Compound	Symmetry	Functional	Total magnetic moment per formula unit [μB]
Co8 Nb1 W3	P4̄m2	LDA	0.03